- LaPt<sub>2</sub>GeAs in Pmm2, no. 25: DFT-PBEsol unit cell volume 191.7 Å³, number of atoms in the cell 10
- Ba<sub>3</sub>HfSn<sub>2</sub>O<sub>9</sub> in P-3m1, no. 164: vdW-DF-cx unit cell volume 217.2 Å³, number of atoms in the cell 15, volume per atom 14.48 Å³
- MgPbO<sub>2</sub> in P4mm, no. 99: r2SCAN+rVV10 unit cell volume 68.68 Å³, number of formula units Z 1
- arsenopyrite-type FeAsSe: DFT-r2SCAN unit cell volume 188.0 Å³, number of atoms in the cell 12
- Si<sub>2</sub>PNCl<sub>2</sub> in P3, no. 143: DFT-r2SCAN unit cell volume 459.5 Å³, number of formula units Z 3
- NaY<sub>2</sub>FeO<sub>6</sub> in R-3, no. 148: DFT-PBEsol unit cell volume (hexagonal axes, Z = 3) 348.5 Å³
- matlockite-type BaFCl in P4/nmm, no. 129: HSE12s unit cell volume 140.0 Å³, number of atoms in the cell 6
- Zr<sub>3</sub>Se<sub>2</sub>Te<sub>4</sub> in P-3m1, no. 164: r2SCAN+rVV10 unit cell volume (Z = 1) 261.7 Å³
- Ti<sub>3</sub>GaB in Cmcm, no. 63: DFT-HSE06 unit cell volume 293.6 Å³, number of atoms in the cell 20
- CsRbV2Br8 in R-3: r2SCAN+U+rVV10 unit cell volume (hexagonal axes) 1320 Å³, number of formula units Z 3
- HgAlTlSnBr4 in Cm: DFT-PBEsol unit cell volume 484.4 Å³, number of formula units Z 2
- graphite (C) in P63/mmc: GFN1-xTB (tight binding) unit cell volume (4 atoms) 34.02 Å³